Calculated properties

Crystal; Space group; Method; Result; lab value
Be₈KNa₅O₁₁; P-1; r2SCAN; "energy above the convex hull 0.0 meV/atom; crystal binding energy relative to isolated atoms 5.16 eV atom⁻¹; volumetric mass density 2.53 g cm⁻³"; -
InS₃Si; P-31m; r²SCAN+rVV10; "energy above the convex hull 0.0 meV/atom; crystal binding energy relative to isolated atoms 4.07 eV atom⁻¹; volumetric mass density 3.63 g cm⁻³"; -
F₆K₂Zr; Cmcm; r2SCAN; "energy above the convex hull 0.0 meV/atom; crystal binding energy relative to isolated atoms 5.10 eV atom⁻¹; volumetric mass density 3.64 g cm⁻³"; density 3.58 g/cm³ (orthorhombic)
MoO₆PaSr; P-31c; r2SCAN; "energy above the convex hull 174 meV/atom; crystal binding energy relative to isolated atoms 6.46 eV atom⁻¹; volumetric mass density 6.09 g cm⁻³; formation energy with SOC -3.046 eV atom⁻¹"; -
AuH₃K; I4/mmm; r2SCAN; "energy above the convex hull 6 meV/atom; crystal binding energy relative to isolated atoms 2.49 eV atom⁻¹; volumetric mass density 5.50 g cm⁻³; formation energy with SOC -0.247 eV atom⁻¹"; -
Cr₂InO₆V; R3; r²SCAN+U; "energy above the convex hull 40 meV/atom; volumetric mass density 5.77 g cm⁻³"; -
C₁₂H₁₆O₂; P-1; r²SCAN+rVV10; "energy above the convex hull 152 meV/atom; crystal binding energy relative to isolated atoms 4.71 eV atom⁻¹; volumetric mass density 1.35 g cm⁻³"; -
LiCmSe₂; I4₁/amd; r2SCAN; "energy above the convex hull 10 meV/atom; crystal binding energy relative to isolated atoms 4.44 eV atom⁻¹; volumetric mass density 6.95 g cm⁻³; net magnetisation 0.00 μB per formula unit; formation energy with SOC -1.825 eV atom⁻¹"; -
Ac2SnO2; I4/mmm; r²SCAN+rVV10; "energy above the convex hull 0.0 meV/atom; crystal binding energy relative to isolated atoms 6.09 eV atom⁻¹; volumetric mass density 7.74 g cm⁻³; formation energy with SOC -2.728 eV atom⁻¹"; -
La₃O₂₁Ru₃Sr₈; P1; r2SCAN; "energy above the convex hull 33 meV/atom; crystal binding energy relative to isolated atoms 5.59 eV atom⁻¹; volumetric mass density 5.59 g cm⁻³"; -
F₂LiO₂V; P2₁/c; r2SCAN; "energy above the convex hull 12 meV/atom; crystal binding energy relative to isolated atoms 5.12 eV atom⁻¹; volumetric mass density 3.43 g cm⁻³"; -
Na₃P₁₁; Pbcn; r2SCAN; "energy above the convex hull 0.0 meV/atom; crystal binding energy relative to isolated atoms 3.21 eV atom⁻¹; volumetric mass density 2.12 g cm⁻³"; -